When cubic BaSrIr4 (F-43m, No. 216) is calculated with DFT (PBE), the total magnetic moment per formula unit is 0.00 μB. We ran r2SCAN+rVV10 on rhombohedral Sc4Ru3Ga (R-3m, No. 166) and found that its total magnetic moment per formula unit is 0.00 μB. We ran DFT (r2SCAN) on monoclinic Rb4Sc14Se14S7 (C2/m, No. 12) and found that its total magnetic moment per formula unit is 0.00 μB. When hexagonal Sc2Hf3BP3 (P63/mcm, No. 193) is calculated with DFT (PBEsol), the total magnetic moment per formula unit is 0.00 μB. We ran DFT (r2SCAN) on cubic HfSb (P213, No. 198) and found that its total magnetic moment per formula unit is 0.00 μB. When CrAg5 (Cmmm) is calculated with DFT (r2SCAN) (remark: another spin order may be lower), the total magnetic moment per formula unit is 4.46 μB. We ran HSE06+D3(BJ) on monoclinic VSSe (Cm, No. 8) (remark: another spin order may be lower) and found that its total magnetic moment per formula unit is 1.00 μB. We ran DFT (r2SCAN) on Ti3MoAl2 (P-3m1) and found that its total magnetic moment per formula unit is 0.00 μB.